DFT results

Within r2SCAN, Ta5Ni in P-1, triclinic is found to have a volume of the unit cell of 101.1 Å³, a number of atoms in the cell of 6 and a volume per atom of 16.86 Å³.

MoFe42Si13As2 in I4mm was studied in r2SCAN, where its volume of the unit cell equals 1340 Å³, its number of atoms in the cell equals 116 and its volume per atom equals 11.55 Å³.

Within B3LYP, Cu3VS3Se in R3m, rhombohedral is found to have a unit cell volume (hexagonal axes) of 533.1 Å³, a number of formula units Z of 3 and a volume per atom of 22.21 Å³.

CaMgNF in I-4m2, tetragonal was studied in PBE, where its unit cell volume (16 atoms) equals 219.3 Å³.

Within PBE, cubic PbTiO3 in Pm-3m, cubic is found to have a volume of the unit cell of 62.92 Å³ and a number of atoms in the cell of 5.

Within r2SCAN, SrLiSeF in P4/nmm, tetragonal is found to have a unit-cell volume (Z = 2) of 152.4 Å³.

Within r2SCAN, Na3LiNb4O12 in C2, monoclinic is found to have a unit cell volume of 539.4 Å³ and a number of atoms in the cell of 40.

Within optB86b-vdW, ScSI in Pmmn is found to have a unit cell volume of 174.6 Å³ and a number of formula units Z of 2.